Simulation summary

Within r2SCAN+U, AgCuF₆Fe (space group C2/c, #15) is found to have a hole mass (at 10° from [10−1]) of 6.5 m_e, a hole mass (along b) of 29 m_e and a hole mass (at 23° from [101]) of 33 m_e.

cubic double perovskite Ba₂O₆ReZn was studied in DFT (r2SCAN), where its volume equals 13 Å³/atom.

CaCo₂Si₂ (space group I4/mmm, #139) was studied in DFT (r2SCAN), where its rms displacement at 298 K (Ca, c) equals 0.078 Å, its rms displacement at 298 K (Ca, perpendicular to c) equals 0.073 Å, its rms displacement at 298 K (Co, c) equals 0.067 Å, its rms displacement at 298 K (Co, perpendicular to c) equals 0.060 Å, its rms displacement at 298 K (Si, c) equals 0.076 Å and its rms displacement at 298 K (Si, perpendicular to c) equals 0.065 Å.

CuGa₂O₁₀Se₃ (space group Pmna, #53) was studied in DFT (r2SCAN) (remark: has imaginary modes), where its most imaginary phonon frequency equals -41 cm-1, its highest phonon frequency equals 885 cm-1 and its highest longitudinal phonon frequency at gamma equals 883 cm-1.

Ti(0001) on LaScO3(100) (orthorhombic perovskite structure) was studied in r2SCAN+rVV10 with HSE06 band edges, where its electron barrier equals 1.15 eV.

Within DFT (r2SCAN), IrPtSn₂ (space group Pmma, #51) (remark: metallic, and in good metals electrons carry most of the heat) is found to have a bulk over shear modulus of 2.83, a longitudinal sound speed of 4.21 km/s, a transverse sound speed of 2.07 km/s, a mean sound speed of 2.32 km/s, a Debye temperature of 255 K and a minimum lattice thermal conductivity of 0.63 W/(m K).

Ca₂InMnO₅ (space group P2₁, #4) was studied in r2SCAN+U, where its energy above hull equals 81 meV/atom and its density equals 4.85 g/cm³.

FeNi₅Pd₁₂ (space group Cmmm, #65) was studied in DFT (r2SCAN), where its resistivity times mean free path along worst axis equals 11.6 ×10⁻¹⁶ Ω m² and its spin polarisation of current equals 44 %.

Within DFT (r2SCAN), BSi₃V₅ (space group P6₃/mcm, #193) is found to have a shear modulus of 155 GPa and a Young's modulus of 376 GPa.

Ge₂InRh₅Sc₂ (space group P4/mbm, #127) was studied in DFT (r2SCAN), where its quadrupole coupling size (In) equals 2.61 MHz, its highest NQR line (In) equals 0.435 MHz, its field gradient Vzz (Ge) equals -4.74 ×10²¹ V/m², its field gradient's asymmetry (Ge) equals 0.11, its quadrupole coupling size (Ge) equals 22.4 MHz and its highest NQR line (Ge) equals 3.74 MHz.

Within DFT (r2SCAN), Y2IrPd3Ga4 (space group P-4m2) is found to have an elastic constant (C11) of 150 GPa, an elastic constant (C12) of 118 GPa, an elastic constant (C13) of 116 GPa, an elastic constant (C33) of 154 GPa, an elastic constant (C44) of 36.5 GPa and an elastic constant (C66) of 47.6 GPa.

Within DFT (r2SCAN), ScGaSn (space group Cmcm) is found to have an elastic constant (C44) of 30.0 GPa, an elastic constant (C55) of 76.8 GPa and an elastic constant (C66) of 43.0 GPa.

Sc2NiPd (space group P4/mmm) (3 + 3 superlattice) was studied in DFT (r2SCAN), where its density of states within about 0.4 eV of the Fermi level equals 0.644 states/eV per atom.

Within r2SCAN+rVV10 with HSE06 band edges, the Li_Zn defect in spinel Se₄Y₂Zn (in the growth environment that most promotes this defect) is found to have a formation energy with Fermi level at valence band top (charge 0) of 0.86 eV and a formation energy with Fermi level at valence band top (charge -1) of 0.91 eV.

CaInO2I (space group C2/m) was studied in r2SCAN+D3(BJ)-ATM, where its static dielectric constant equals 9.

Within r2SCAN+rVV10, CaSnF₆ (011̄2) [R3̄] on top of GaP (110) [F4̄3m] is found to have a work of separation of 0.53 J/m², a shortest distance across of 2.07 Å and an interface dipole of 0.10 eV.

Within DFT (r2SCAN), CN₃Zr₄ (space group R3̄m, #166) is found to have a lattice constant a of 3.267 Å, a lattice constant c of 32.00 Å, a density of 7.057 g/cm³, a mean distance to the nearest neighbour of 2.299 Å, a shortest distance from C to its first shell of neighbours of 2.304 Å and a longest distance from C to its first shell of neighbours of 2.304 Å.

MgNi₄Sc₅ (space group P4/mmm, #123) was studied in DFT (r2SCAN), where its resistivity times mean free path along worst axis equals 11.8 ×10⁻¹⁶ Ω m².

The (100) surface of CdSb2 (space group I4122) (ending in Sb over 2 Cd, from the bulk band edges) was studied in hybrid DFT (HSE06), where its surface electron affinity equals 4.8 eV.

Y4Sb3Te (space group Pmmm) was studied in r2SCAN+rVV10, where its reflectance (450 nm) equals 37 %, its reflectance (550 nm) equals 37 %, its reflectance (633 nm) equals 34 % and its reflectance (650 nm) equals 33 %.

Within PBEsol+DMFT, Cu₂Mn₃Zn₃ (space group Immm, #71) is found to have a largest lasting moment of a d shell in the paramagnet of 3.364 μB and a largest instantaneous moment of a d shell of 3.527 μB.

Cl₆CoKV (space group C2, #5) was studied in r2SCAN+U+rVV10, where its electron mass (along a) equals 7.2 m_e and its electron mass (along b) equals 11 m_e.

Within r2SCAN+rVV10, Bi₅Cl₁₂Ga₃ (space group R3̄c, #167) is found to have an energy above hull of 0.0 meV/atom, a cohesive energy of 2.96 eV/atom, a density of 4.67 g/cm³ and a formation energy with spin-orbit coupling of -1.090 eV/atom.

Li₂O₄SnSr (space group I4̄2m, #121) was studied in DFT (r2SCAN), where its hole mass (in the ab plane) equals 3.2 m_e and its hole mass (along c) equals 5.3 m_e.